First-principles data

sanbornite (BaSi2O5) by r2SCAN => band gap's slope at 300 K (by thermal expansion) -0.18 meV/K, band gap's zero point shift (by thermal expansion) -32 meV, band gap's shift at 300 K (by thermal expansion) -70 meV
MgCdTe2 (R3m) by r2SCAN => band gap's slope at 300 K (by thermal expansion) -0.07 meV/K, band gap's zero point shift (by thermal expansion) -15 meV, band gap's shift at 300 K (by thermal expansion) -26 meV
tetragonal Al2SbAs (I-42d) by r2SCAN => band gap's slope at 300 K -0.32 meV/K, band gap's zero point shift -55 meV, band gap's shift at 300 K -123 meV, band gap's change from 0 to 300 K -68 meV, mean electronic permittivity 9.40
InAlSb2 (I-42d) by r2SCAN => band gap's slope at 300 K (by vibrations at a fixed lattice) -0.30 meV/K, band gap's zero point shift (by vibrations at a fixed lattice) -29 meV, band gap's shift at 300 K (by vibrations at a fixed lattice) -100 meV
diamond-cubic Ge (Fd-3m) by r2SCAN => band gap's slope at 300 K (by thermal expansion) -0.17 meV/K, band gap's zero point shift (by thermal expansion) -38 meV, band gap's shift at 300 K (by thermal expansion) -65 meV
B1 PbSe by r2SCAN => band gap's slope at 300 K (by thermal expansion) 0.21 meV/K, band gap's zero point shift (by thermal expansion) 13 meV, band gap's shift at 300 K (by thermal expansion) 71 meV